Calculated properties

Q: What does r²SCAN give for strontium dioxide (SrO₂) (I4/mmm, no. 139)?
A: The cell volume (Z = 2) is 83.52 Å³ and the volume per atom is 13.92 Å³.

Task: estimate the r²SCAN result for cristobalite-like boron orthophosphate.
Answer: cell volume 126.1 Å³ and number of atoms in the cell 12

Task: estimate the r²SCAN result for orthorhombic thallium mononitrate.
Answer: cell volume 602.4 Å³, number of atoms in the cell 40 and volume per atom 15.06 Å³

Task: estimate the MACE-MPA-0 (machine-learned potential) result for SnHfO4 (I41/a).
Answer: cell volume 279.2 Å³, number of atoms in the cell 24 and volume per atom 11.64 Å³

Q: What does r²SCAN give for Ca₃LaAs₃ (R3c, no. 161)?
A: The cell volume (hexagonal axes) is 1112 Å³, the number of atoms in the cell is 42 and the volume per atom is 26.48 Å³.

Q: What does r²SCAN give for BaSrScTiO₆ (F4̄3m, no. 216)?
A: The cell volume (Z = 4) is 529.7 Å³.

Q: What does PBE+D3(BJ) give for Zr₂S₃Se (P3m1, no. 156)?
A: The cell volume is 134.6 Å³, the number of formula units Z is 1 and the volume per atom is 22.44 Å³.

Q: What does r²SCAN give for ZrTiSe₄ (P2/c, no. 13)?
A: The cell volume is 302.1 Å³ and the number of formula units Z is 2.

Q: What does r²SCAN give for Ca₃Ag₂Al₇ (R3̄m, no. 166)?
A: The cell volume (hexagonal axes) is 726.5 Å³, the number of formula units Z is 3 and the volume per atom is 20.18 Å³.

Task: estimate the GFN1-xTB (tight binding) result for beta-tin germanium (I4₁/amd, no. 141).
Answer: cell volume (4 atoms) 76.97 Å³ and volume per atom 19.24 Å³

Task: estimate the PBEsol result for Cs3RbNa2As2 (P3m1).
Answer: cell volume (8 atoms) 302.8 Å³

Task: estimate the PET-OMAD-S (machine-learned potential) result for Cd₂LiGe (F4̄3m, no. 216).
Answer: cell volume (16 atoms) 305.4 Å³

Q: What does HSEsol give for strontium dihydroxide (Sr(OH)₂) (Pnma, no. 62)?
A: The cell volume is 224.6 Å³ and the number of atoms in the cell is 20.

Task: estimate the HSE03 result for Ag2Zn2InGa (Pm).
Answer: cell volume 109.6 Å³, number of atoms in the cell 6 and volume per atom 18.26 Å³

Task: estimate the PBEsol result for Al3Ni2 (Cmmm).
Answer: cell volume 134.0 Å³, number of atoms in the cell 10 and volume per atom 13.40 Å³

Q: What does HSEsol give for La₁₂OsMo₁₁N₃₆ (P1, no. 1)?
A: The cell volume is 949.8 Å³ and the number of atoms in the cell is 60.

Task: estimate the PET-OMat-S (machine-learned potential) result for Mo₅Ru₂ (C2/m, no. 12).
Answer: cell volume 214.8 Å³ and number of formula units Z 2

Q: What does PET-OMat-S (machine-learned potential) give for Mn6PbGe (P4/mmm) (remark: not the ground state)?
A: The cell volume (8 atoms) is 105.5 Å³.

Q: What does r2SCAN+rVV10 give for Ca₂Y₃Te₆ (C2/m, no. 12)?
A: The cell volume is 715.2 Å³, the number of atoms in the cell is 22 and the volume per atom is 32.51 Å³.

Q: What does GAM give for FePtO₄ (Imm2, no. 44)?
A: The cell volume (Z = 4) is 265.2 Å³ and the volume per atom is 11.05 Å³.

Task: estimate the r²SCAN result for Hf₂SnO₆ (Immm, no. 71).
Answer: cell volume (Z = 2) 193.3 Å³

Task: estimate the rigid-ion Morse (force field) result for Sr₃Ca₂O₅ (C2/m, no. 12).
Answer: cell volume 311.3 Å³ and number of formula units Z 2

Q: What does r2SCAN+D3(BJ) give for WReS₄ (Cm, no. 8)?
A: The cell volume (12 atoms) is 214.0 Å³.

Task: estimate the PBEsol result for Ti₄In₂CN (P3̄m1, no. 164).
Answer: cell volume 114.9 Å³ and number of formula units Z 1